formula & space group & functional & result \\
\hline
LiBeSb & P63mc & DFT-r2SCAN & largest linear electro-optic coefficient 3.24 pm/V; maximum electro-optic figure of merit n³r 140 pm/V; largest n³r divided by the dielectric constant along the field 7.80 pm/V \\
cubic MgZnCo₄S₈ & F4̄3m, #216 & DFT-r2SCAN & largest linear electro-optic coefficient 0.79 pm/V; maximum electro-optic figure of merit n³r 30.1 pm/V; largest n³r divided by the dielectric constant along the field 2.42 pm/V; real part of the refractive index 3.368 \\
rhombohedral SnP₂Se₆ & R3, #146 & r2SCAN and r2SCAN+rVV10 & largest linear electro-optic coefficient 4.70 pm/V; maximum electro-optic figure of merit n³r 72.0 pm/V; largest n³r divided by the dielectric constant along the field 10.4 pm/V \\
cubic ordered Ga₀.₂₅Al₀.₇₅P & P4̄3m, #215 & DFT-r2SCAN & largest linear electro-optic coefficient 1.10 pm/V; maximum electro-optic figure of merit n³r 24.1 pm/V; largest n³r divided by the dielectric constant along the field 2.41 pm/V; real part of the refractive index 2.799 \\
Na5Tb4Si4O16F & I-4 & DFT-r2SCAN & largest linear electro-optic coefficient 0.30 pm/V; maximum electro-optic figure of merit n³r 1.52 pm/V; largest n³r divided by the dielectric constant along the field 0.13 pm/V \\
La3ZnAlS7 & P63 & DFT-r2SCAN & largest linear electro-optic coefficient 0.77 pm/V; maximum electro-optic figure of merit n³r 11.1 pm/V; largest n³r divided by the dielectric constant along the field 0.68 pm/V \\
tetragonal LaYCu₂O₂Se₂ & P4mm, #99 & DFT-r2SCAN & largest linear electro-optic coefficient 1.00 pm/V; maximum electro-optic figure of merit n³r 19.8 pm/V; largest n³r divided by the dielectric constant along the field 1.28 pm/V \\
orthorhombic Sr₂GeSe₂S₂ & Ama2, #40 & r2SCAN and r2SCAN+rVV10 & largest linear electro-optic coefficient 3.22 pm/V; maximum electro-optic figure of merit n³r 37.8 pm/V; largest n³r divided by the dielectric constant along the field 3.69 pm/V \\
BiCuW2O8 & P-1 & DFT-r2SCAN & largest linear electro-optic coefficient 0.00 pm/V; maximum electro-optic figure of merit n³r 0.00 pm/V; largest n³r divided by the dielectric constant along the field 0.00 pm/V \\
orthorhombic PbGa₂O₄ & Ama2, #40 & DFT-r2SCAN & largest linear electro-optic coefficient 3.10 pm/V; maximum electro-optic figure of merit n³r 23.9 pm/V; largest n³r divided by the dielectric constant along the field 1.28 pm/V \\
c-Na₃PSe₄ & - & DFT-r2SCAN & largest linear electro-optic coefficient 4.31 pm/V; maximum electro-optic figure of merit n³r 44.0 pm/V; largest n³r divided by the dielectric constant along the field 3.89 pm/V; real part of the refractive index 2.17 \\
monoclinic Cu₂SiS₃ & Cc, #9 & DFT-r2SCAN & largest linear electro-optic coefficient 3.08 pm/V; maximum electro-optic figure of merit n³r 69.2 pm/V; largest n³r divided by the dielectric constant along the field 7.15 pm/V \\
orthorhombic BiAlO₃ & Pmc2₁, #26 & DFT-r2SCAN & largest linear electro-optic coefficient 11.5 pm/V; maximum electro-optic figure of merit n³r 132 pm/V; largest n³r divided by the dielectric constant along the field 5.50 pm/V \\
monoclinic Cu₂MgSiSeS₃ & Cm, #8 & DFT-r2SCAN & largest linear electro-optic coefficient 0.89 pm/V; maximum electro-optic figure of merit n³r 14.7 pm/V; largest n³r divided by the dielectric constant along the field 1.72 pm/V \\